Calculations on V2Fe3Ge2 (R3m) with r2SCAN shifted to the HSE06 gap yield an ordinary refractive index at 589 nm of 7.15 and a refractive index along the c axis at 589 nm of 6.16.

Calculations on a-Si$_{21.9}$Al$_{13.7}$Zr$_{3.5}$O$_{40.2}$N$_{20.7}$ with r2SCAN+rVV10 (remark: a learned potential made the glass; this method failed its lab check; its conductivities tend to be low) yield an Allen–Feldman thermal conductivity κ$_{AF}$ at room temperature of 1.08 W/mK and an α(300 K) of 0.511 mm²/s.

Calculations on Sc$_{2}$MnSi$_{2}$ (No. 127) with r2SCAN yield an average Bader volume of Sc of 11.4 Å³, an average Bader volume of Mn of 17.9 Å³ and an average Bader volume of Si of 22.6 Å³.

Calculations on Ru2GeSi (P21) (temperature: 600, bands: hse06, doping: 19) with Boltzmann transport in two models of scattering (r2SCAN's bands fitted to HSE06's, with spin-orbit coupling) yield a two-signed Seebeck coefficient at 600 K of 0.0 μV/K.

With PBEsol, we obtain for the (001) In$_{5}$Sn$_{2}$ surface (No. 12) (14.7 Å thick film) a surface energy γ of 0.5 J/m2.

With HSE06, we obtain for RbEuS$_{2}$ (No. 166) a calculated direct band gap of 1.44 eV.

Calculations on ZnBeSi$_{2}$N$_{4}$ (No. 82) with r2SCANh yield a volume per atom of 9 A^3/atom.

Calculations on MgMnB$_{4}$ (No. 55) with r2SCAN yield a N(E$_{F}$) of 0.11 per eV per atom.

Calculations on ordered BaGa$_{2}$Sn$_{0.5}$Ge$_{1.5}$ (No. 115) with r2SCAN yield a mean ε2 over 800–2500 nm (interband only, no Drude term) of 20.

With r2SCAN, we obtain for the 121Sb Mössbauer spectrum of Cu3SbS4 (Pmn21) an antimony isomer shift referenced to InSb of -0.62 mm/s, a Mössbauer quadrupole coupling of antimony of -0.47 mm/s, a V$_{zz}$ at the Sb nucleus of 1.07 ×10²¹ V/m² and a Sb quadrupolar asymmetry parameter η$_{Q}$ of 0.56.

Calculations on Sc6Ir2Ga (Immm) with r2SCAN yield a Sc 3d partial density of states at the Fermi level per eV per Sc atom of 1.02, an Ir 5d partial density of states at the Fermi level per eV per Ir atom of 0.20, a Ga 4s partial density of states at the Fermi level per eV per Ga atom of 0.021 and a Ga 4p partial density of states at the Fermi level per eV per Ga atom of 0.30.

With mTASK, we obtain for Ga2SSeTe (Cm) a m$_{h}$* (harmonic average over directions) of 0.673 m_0.

With r2SCAN+U, we obtain for La2NiO4 (P42/ncm) a heat of formation of -3.0 eV per atom.

Calculations on Zr$_{8}$B$_{5}$AsN$_{4}$ (No. 194) with r2SCAN yield a heat of formation of -1.3 eV per atom.

Calculations on CsTl$_{2}$NbTe$_{2}$Se$_{2}$ (No. 42) with PBEsol (remark: doubtful) yield an electron effective mass of 0.44 m_0.

Calculations on Mg$_{8}$Ag$_{6}$Al (No. 148) with r2SCAN yield an average Bader volume of Mg of 8.0 Å³, an average Bader volume of Ag of 37.6 Å³ and an average Bader volume of Al of 14.8 Å³.

With r2SCAN+rVV10, we obtain for P4132 Ta3Al2C(110) on Fm-3m YP(100) a W$_{sep}$ of 1.90 J/m2, a minimum atom–atom distance between film and substrate of 2.45 Å and a contact potential difference (CPD) of 0.31 eV.

Calculations on Mg$_{14}$CoNi (No. 38) with r2SCAN yield a N(E$_{F}$) of 0.33 per eV per atom.

Calculations on Li$_{2}$CuTaS$_{4}$ (No. 7) with HSE06 yield a calculated band gap E$_{g}$ of 2.6 eV.

With r2SCAN+rVV10 and r2SCAN, we obtain for Au$_{2}$(SeO$_{3}$)$_{2}$(SeO$_{4}$) (No. 36) a C44 of 5.9 GPa, a C55 of 18.7 GPa and a C66 of 9.2 GPa.

Calculations on Ca2PdPt4Ge3 (P-4m2) with r2SCAN yield a real part ε$_{1}$ of the complex permittivity for 633 nm light of -5.7 and an imaginary permittivity ε″ at 633 nm of 17.

With r2SCAN, we obtain for the (100) TaV$_{2}$O$_{6}$ surface (No. 136) (top layer 3 O, then TaV$_{2}$) an on-site magnetic moment μ of the outermost V atoms of 0.86 Bohr magnetons.

Calculations on the (111) surface of Fe3Ge (Pm-3m) with r2SCAN+rVV10 yield a vacuum work function of 4.7 eV.

Calculations on a-B$_{24.5}$Si$_{8.7}$Zn$_{6.3}$O$_{60.5}$ with r2SCAN+rVV10 (remark: a learned potential made the glass) yield a ρ of 2.382 g/cm^3, an E-modulus of 37.643 GPa, a mean coordination of the cations of 3.388, an average bond distance of 1.544 Å and a formation energy per atom (E$_{form}$) of -2.484 eV per atom.